DFT results

With PET-OMat-S (machine-learned potential), we obtain for MoCuNi2 (I4/mmm) a lowest Γ-point phonon frequency excluding acoustic modes (imaginary reported as negative) of 167.6 cm⁻¹.
With PET-MAD-S 1.6 (machine-learned potential), we obtain for MgHf2C (P6_3/mmc, No. 194) a lowest Γ-point phonon frequency excluding acoustic modes (imaginary reported as negative) of 29.52 cm⁻¹.
Calculations on EuMoCoP2 (I-4m2) with r2SCAN (remark: doubtful: it relaxed to a cell whose proportions differ from the given one's by over 8%) yield a lowest Γ-point phonon frequency excluding acoustic modes (imaginary reported as negative) of 82.36 cm⁻¹.
With PBEsol, we obtain for La2NiSb (Pnma, No. 62) a lowest Γ-point phonon frequency excluding acoustic modes (imaginary reported as negative) of 47.84 cm⁻¹.
Calculations on CaLaAgCu (F-43m, No. 216) with PET-OMat-S (machine-learned potential) yield a lowest Γ-point phonon frequency excluding acoustic modes (imaginary reported as negative) of 59.79 cm⁻¹.
With PBEsol, we obtain for ordered BeS0.5Se0.5 (I-42d, No. 122) (P = 12 GPa) a lowest Γ-point phonon frequency excluding acoustic modes (imaginary reported as negative) of 153.1 cm⁻¹, a one-third of the trace of the high-frequency dielectric tensor of 6.020, an isotropically averaged refractive index n(λ → ∞) of 2.454 and a birefringence Δn (n_e − n_o) of 0.001.
With PBEsol, we obtain for ordered Mg0.6Zn0.4O (I4/mmm, No. 139) a lowest Γ-point phonon frequency excluding acoustic modes (imaginary reported as negative) of 115.1 cm⁻¹, a mean phonon thermal conductivity κ_ph at a temperature of 300 K of 13.01 W m⁻¹ K⁻¹, a lattice thermal conductivity κ_⊥ (normal to c) at 300 K of 14.26 W m⁻¹ K⁻¹ and a mean phonon thermal conductivity κ_ph at 300 K, excluding phonon-isotope scattering of 13.29 W m⁻¹ K⁻¹.
Calculations on RuPt (P4/mmm) (+2.25% shear strain between [100] and [001]) with r2SCAN yield a lowest Γ-point phonon frequency excluding acoustic modes (imaginary reported as negative) of 153.2 cm⁻¹.
Calculations on MoAu (Cmme, No. 67) with PBEsol yield a lowest Γ-point phonon frequency excluding acoustic modes (imaginary reported as negative) of -43.35 cm⁻¹.
With MACE-MPA-0+D3(BJ) (machine-learned potential), we obtain for Al2Ga2SbAs3 (Pmm2, No. 25) ((001) plane strained biaxially by +1.5%, remaining dimensions unchanged) a lowest Γ-point phonon frequency excluding acoustic modes (imaginary reported as negative) of 58.56 cm⁻¹.
With HISS, we obtain for SbRh3 (Pm-3m, No. 221) (-1.2% equibiaxial strain in (001)) a lowest Γ-point phonon frequency excluding acoustic modes (imaginary reported as negative) of 129.7 cm⁻¹.
Calculations on anatase-type zirconia (+2.4% equibiaxial strain in (110)) with PBEsol yield a lowest Γ-point phonon frequency excluding acoustic modes (imaginary reported as negative) of 98.04 cm⁻¹, a mean phonon thermal conductivity κ_ph at a temperature of 300 K of 12.26 W m⁻¹ K⁻¹, a lattice thermal conductivity κ_⊥ (normal to c) at 300 K of 14.58 W m⁻¹ K⁻¹ and a mean phonon thermal conductivity κ_ph at 300 K, excluding phonon-isotope scattering of 12.37 W m⁻¹ K⁻¹. In experiments on unstrained ZrO2 (cubic, Fm-3m), the thermal conductivity is 2 W/(m K) (ceramic). In experiments on unstrained ZrO2 (phase not stated), the thermal conductivity is 2 W/(m K) (typical value).